We ran r2SCAN on Hf3Zr3FeAl2 in P-62m and found that its Drude plasma energy ħΩ_p is 2.98 eV, its Fermi velocity v$_F$ (rms) is 2.64 ×10⁵ m/s, its product of resistivity and mean free path is 18.0 ×10⁻¹⁶ Ω m², its minimum plasma frequency is 1.50 eV, its maximum plasma energy ħω_p is 4.70 eV and its figure of merit ρλ along the optimal transport axis is 8.79 ×10⁻¹⁶ Ω m².
When CoGe$_4$ in P3$_1$21, no. 152 is calculated with r2SCAN, the Drude plasma energy ħΩ_p is 1.87 eV, the Fermi velocity v$_F$ (rms) is 3.03 ×10⁵ m/s, the product of resistivity and mean free path is 45.7 ×10⁻¹⁶ Ω m², the minimum plasma frequency is 1.26 eV, the maximum plasma energy ħω_p is 2.71 eV and the figure of merit ρλ along the optimal transport axis is 23.3 ×10⁻¹⁶ Ω m².
We ran r2SCAN on Mg3Ga2Al2 in Immm and found that its Drude plasma energy ħΩ_p is 7.87 eV, its Fermi velocity v$_F$ (rms) is 11.9 ×10⁵ m/s, its product of resistivity and mean free path is 10.0 ×10⁻¹⁶ Ω m², its minimum plasma frequency is 7.75 eV, its maximum plasma energy ħω_p is 8.02 eV and its figure of merit ρλ along the optimal transport axis is 9.73 ×10⁻¹⁶ Ω m².
When BaMg$_2$PtZn in I4mm, no. 107 is calculated with r2SCAN, the Drude plasma energy ħΩ_p is 4.46 eV, the Fermi velocity v$_F$ (rms) is 6.03 ×10⁵ m/s, the product of resistivity and mean free path is 16.5 ×10⁻¹⁶ Ω m², the minimum plasma frequency is 4.37 eV, the maximum plasma energy ħω_p is 4.51 eV and the figure of merit ρλ along the optimal transport axis is 15.5 ×10⁻¹⁶ Ω m².
We ran r2SCAN on YIr$_2$Ge$_4$ in Pnma, no. 62 and found that its Drude plasma energy ħΩ_p is 2.95 eV, its Fermi velocity v$_F$ (rms) is 4.66 ×10⁵ m/s, its product of resistivity and mean free path is 28.7 ×10⁻¹⁶ Ω m², its minimum plasma frequency is 1.53 eV, its maximum plasma energy ħω_p is 4.36 eV and its figure of merit ρλ along the optimal transport axis is 14.4 ×10⁻¹⁶ Ω m².
When SmRuGe in Pnma is calculated with r2SCAN, the Drude plasma energy ħΩ_p is 2.74 eV, the Fermi velocity v$_F$ (rms) is 2.87 ×10⁵ m/s, the product of resistivity and mean free path is 20.4 ×10⁻¹⁶ Ω m², the minimum plasma frequency is 1.88 eV, the maximum plasma energy ħω_p is 3.17 eV and the figure of merit ρλ along the optimal transport axis is 16.3 ×10⁻¹⁶ Ω m².
We ran r2SCAN on Pd$_7$ZnSb$_2$ in I4/mmm, no. 139 and found that its Drude plasma energy ħΩ_p is 5.19 eV, its Fermi velocity v$_F$ (rms) is 7.15 ×10⁵ m/s, its product of resistivity and mean free path is 13.9 ×10⁻¹⁶ Ω m², its minimum plasma frequency is 4.66 eV, its maximum plasma energy ħω_p is 6.11 eV and its figure of merit ρλ along the optimal transport axis is 10.1 ×10⁻¹⁶ Ω m².
We ran r2SCAN on MoPt$_5$Zn$_4$ in P4/mmm, no. 123 and found that its Drude plasma energy ħΩ_p is 5.67 eV, its Fermi velocity v$_F$ (rms) is 7.55 ×10⁵ m/s, its product of resistivity and mean free path is 12.5 ×10⁻¹⁶ Ω m², its minimum plasma frequency is 4.76 eV, its maximum plasma energy ħω_p is 6.08 eV and its figure of merit ρλ along the optimal transport axis is 11.0 ×10⁻¹⁶ Ω m².
When Sc$_3$Pd$_2$ in P4/mbm, no. 127 is calculated with r2SCAN, the Drude plasma energy ħΩ_p is 2.51 eV, the Fermi velocity v$_F$ (rms) is 2.67 ×10⁵ m/s, the product of resistivity and mean free path is 21.9 ×10⁻¹⁶ Ω m², the minimum plasma frequency is 2.13 eV, the maximum plasma energy ħω_p is 3.14 eV and the figure of merit ρλ along the optimal transport axis is 14.5 ×10⁻¹⁶ Ω m².
When YMnAl$_{11}$ in C2/m, no. 12 is calculated with r2SCAN, the Drude plasma energy ħΩ_p is 4.03 eV, the Fermi velocity v$_F$ (rms) is 5.08 ×10⁵ m/s, the product of resistivity and mean free path is 16.9 ×10⁻¹⁶ Ω m², the minimum plasma frequency is 3.18 eV, the maximum plasma energy ħω_p is 4.44 eV and the figure of merit ρλ along the optimal transport axis is 14.3 ×10⁻¹⁶ Ω m².
We ran r2SCAN+rVV10 on Na$_2$BaVSe$_4$ in I-42m, no. 121 and found that its Drude plasma energy ħΩ_p is 0.65 eV, its Fermi velocity v$_F$ (rms) is 1.49 ×10⁵ m/s, its product of resistivity and mean free path is 182 ×10⁻¹⁶ Ω m², its minimum plasma frequency is 0.59 eV, its maximum plasma energy ħω_p is 0.75 eV and its figure of merit ρλ along the optimal transport axis is 136 ×10⁻¹⁶ Ω m².
When ScZr2C2 in Immm is calculated with r2SCAN, the Drude plasma energy ħΩ_p is 3.30 eV, the Fermi velocity v$_F$ (rms) is 3.94 ×10⁵ m/s, the product of resistivity and mean free path is 19.0 ×10⁻¹⁶ Ω m², the minimum plasma frequency is 3.08 eV, the maximum plasma energy ħω_p is 3.51 eV and the figure of merit ρλ along the optimal transport axis is 17.7 ×10⁻¹⁶ Ω m².
When Au$_{11}$Bi$_3$ in Immm, no. 71 is calculated with r2SCAN, the Drude plasma energy ħΩ_p is 4.05 eV, the Fermi velocity v$_F$ (rms) is 6.86 ×10⁵ m/s, the product of resistivity and mean free path is 22.0 ×10⁻¹⁶ Ω m², the minimum plasma frequency is 3.55 eV, the maximum plasma energy ħω_p is 4.83 eV and the figure of merit ρλ along the optimal transport axis is 16.3 ×10⁻¹⁶ Ω m².
We ran r2SCAN on LiIrB in Fddd, no. 70 and found that its Drude plasma energy ħΩ_p is 2.14 eV, its Fermi velocity v$_F$ (rms) is 4.97 ×10⁵ m/s, its product of resistivity and mean free path is 55.4 ×10⁻¹⁶ Ω m², its minimum plasma frequency is 1.82 eV, its maximum plasma energy ħω_p is 2.52 eV and its figure of merit ρλ along the optimal transport axis is 42.2 ×10⁻¹⁶ Ω m².
We ran r2SCAN on LaAu$_4$Al$_8$Ge in I4/mmm, no. 139 and found that its Drude plasma energy ħΩ_p is 4.22 eV, its Fermi velocity v$_F$ (rms) is 7.49 ×10⁵ m/s, its product of resistivity and mean free path is 22.4 ×10⁻¹⁶ Ω m², its minimum plasma frequency is 3.20 eV, its maximum plasma energy ħω_p is 4.64 eV and its figure of merit ρλ along the optimal transport axis is 18.8 ×10⁻¹⁶ Ω m².
When LiSr$_6$Tl in I4/mmm, no. 139 is calculated with r2SCAN, the Drude plasma energy ħΩ_p is 1.97 eV, the Fermi velocity v$_F$ (rms) is 3.97 ×10⁵ m/s, the product of resistivity and mean free path is 53.8 ×10⁻¹⁶ Ω m², the minimum plasma frequency is 0.59 eV, the maximum plasma energy ħω_p is 2.38 eV and the figure of merit ρλ along the optimal transport axis is 37.3 ×10⁻¹⁶ Ω m².